According to GGA-PBEsol, the sodium cobalt selenide NaCo3Se6 [#162] has a cell volume of 214.1 Å³ and a number of formula units Z of 1.